Calculated properties

* Ag(HF₂)F₃ (P-1): r²SCAN+rVV10 electron effective mass parallel to the layers 0.29 m₀, electron effective mass mn* (density of states) 6.5 m₀, conduction band effective density of states Nc at room temperature 4.1e+20 cm⁻³, separation between the lowest conduction band and the next one of the same spin 0.94 eV, mh* 0.35 m₀, intralayer hole effective mass 0.24 m₀